Calculated properties

crystal & symmetry & method & result \\
\hline
hexagonal CrMnP & No. 189 & GGA-PBE & cell volume V 107.6 Å³; number of atoms in the cell 9 \\
rhombohedral Ga5Al2SbAs6 & No. 160 & DFT-LDA & unit cell volume (hexagonal axes, 42 atoms) 967.5 Å³ \\